Simulation summary

Au-Cu-In compound AuCu₂In in #123 / r2SCAN (remark: doubtful) / average vF: 11.79 10⁵ m/s
Ba-Ca-Au-Ga compound BaCaAuGa in #160, fixed BaCaIrGa cell / r2SCAN (remark: doubtful) / average vF: 3.106 10⁵ m/s
TaB in Cmcm / r2SCAN-L (remark: doubtful) / average vF: 6.029 10⁵ m/s
Sr2PdCd in P4/mmm / vdW-DF2 (remark: doubtful) / average vF: 5.237 10⁵ m/s
Hf2GaC in R3m / HSE06 / average vF: 7.599 10⁵ m/s
Pt-Ag-Cu compound PtAgCu in #107 / AM05 (remark: doubtful) / average vF: 8.064 10⁵ m/s
Zn-Zr compound ZnZr₃ in #25 / HSE06 / average vF: 2.381 10⁵ m/s
Ba-Au compound BaAu₂ in #191, fixed BaGe₂ cell / HSE06 (remark: doubtful) / average vF: 5.719 10⁵ m/s
Mg-Sc-Cu-Pt compound MgScCuPt in #99 / HSE06 (remark: doubtful) / average vF: 6.486 10⁵ m/s
Au₂SbTe in #187, fixed Cu₂SbTe cell / HSE06 (remark: doubtful) / average vF: 11.77 10⁵ m/s
Cu3Au-type Pt₃Cd, fixed Pt₃Ag cell / r2SCAN (remark: doubtful) / average vF: 4.273 10⁵ m/s
FeSi (iron silicide) in #221, uniaxial strain ∥ [001]: -1.5% / r2SCAN (remark: doubtful) / average vF: 1.504 10⁵ m/s
Ca-Ag-In compound Ca₂AgIn in #123 / HSE06 (remark: doubtful) / average vF: 6.194 10⁵ m/s